First-principles data

1. tetragonal Ti₂Pt₂GeSi (space group #115): PBEsol on HSE06 bands with spin–orbit coupling basal-plane μ_p at room temperature 73.29 cm²/(V s), hole mobility along the c axis at room temperature 73.39 cm²/(V s), in-plane averaged hole mobility μ_h (strained plane, T = 300 K) 73.29 cm²/(V s), hole mobility perpendicular to the strained plane at room temperature 73.39 cm²/(V s)